Q: What does r²SCAN, harmonic give for orthorhombic ScNiSi$_2$ in Cmcm (element: Ni)?
A: The one-dimensional root-mean-square displacement of nickel at 298 K from r2SCAN is 0.072 Å.